First-principles data

orthorhombic PdNi₂O₄ [#65], at 600 kelvin by r²SCAN+U -> lattice thermal conductivity within one 100 nm grain (a) 3.4 W/(m K), lattice thermal conductivity within one 100 nm grain (b) 3.6 W/(m K), lattice thermal conductivity within one 100 nm grain (c) 9.9 W/(m K)
rhombohedral BaVS₂O₈ [#148], at 600 kelvin by r²SCAN+U -> lattice thermal conductivity within one 100 nm grain (a) 1.6 W/(m K), lattice thermal conductivity within one 100 nm grain (b) 1.6 W/(m K), lattice thermal conductivity within one 100 nm grain (c) 1.1 W/(m K)
rhombohedral ZrMn₃Ba₄O₁₂ [#166], at 600 kelvin by r²SCAN+U -> lattice thermal conductivity within one 100 nm grain (a) 2.3 W/(m K), lattice thermal conductivity within one 100 nm grain (b) 2.3 W/(m K), lattice thermal conductivity within one 100 nm grain (c) 2.7 W/(m K)
Ca4BiSbO [I4mm], at 300 K by r²SCAN+rVV10 -> lattice thermal conductivity within one 100 nm grain (a) 1.8 W/(m K), lattice thermal conductivity within one 100 nm grain (b) 1.8 W/(m K), lattice thermal conductivity within one 100 nm grain (c) 0.69 W/(m K)
tetragonal SnMgCa [#129], at 600 kelvin by r²SCAN -> lattice thermal conductivity within one 100 nm grain (a) 1.8 W/(m K), lattice thermal conductivity within one 100 nm grain (b) 1.8 W/(m K), lattice thermal conductivity within one 100 nm grain (c) 1.3 W/(m K)
orthorhombic MoGaMgO₄ [#74], at 600 kelvin by r²SCAN+U -> lattice thermal conductivity within one 100 nm grain (a) 7.9 W/(m K), lattice thermal conductivity within one 100 nm grain (b) 8.5 W/(m K), lattice thermal conductivity within one 100 nm grain (c) 7.3 W/(m K)
monoclinic YSbS₃ [#11], at 600 kelvin by r²SCAN+rVV10 -> lattice thermal conductivity within one 100 nm grain (a) 1.3 W/(m K), lattice thermal conductivity within one 100 nm grain (b) 2.1 W/(m K), lattice thermal conductivity within one 100 nm grain (c) 1.1 W/(m K)